First-principles data

Calculations on W18O53 (P-1, No. 2) with r2SCAN yield a volume of the unit cell (Z = 1) of 1003 Å³ and a volume per atom of 14.12 Å³. Calculations on KCu2VS4 (Ama2, No. 40) with r2SCAN yield a conventional cell volume of 708.8 Å³ and a number of atoms in the cell of 32. With PET-OMat-S (machine-learned potential), we obtain for Pt4Sn (I4/m, No. 87) a cell volume V of 165.8 Å³, a number of atoms in the cell of 10 and a volume per atom of 16.58 Å³. With r2SCAN, we obtain for Sc12V8C19 (R-3m, No. 166) a conventional cell volume (hexagonal axes) of 1327 Å³ and a number of formula units Z of 3. Calculations on Pr3Tm3AuBi2 (P-62m, No. 189) with r2SCAN yield a unit-cell volume (Z = 1) of 269.7 Å³. Calculations on Mg2GeSiP4 (I-4, No. 82) with r²SCAN+D3(BJ)-ATM yield a volume of the unit cell of 339.2 Å³ and a number of formula units Z of 2. Calculations on BaSrZrTiO6 (P42/mmc, No. 131) with rigid-ion Morse (force field) yield a unit cell volume of 268.5 Å³ and a number of formula units Z of 2. Calculations on BaAgSi6 (P4/mmm, No. 123) with SOGGA11 yield a unit cell volume of 163.3 Å³ and a number of atoms in the cell of 8.